Crystal  Symmetry  Theory  Volume of the unit cell [Å³]  Number of formula units Z
strontium iron bismuth oxide Sr3FeBi2O9  P-3m1, No. 164  GGA-PBEsol  211.6  1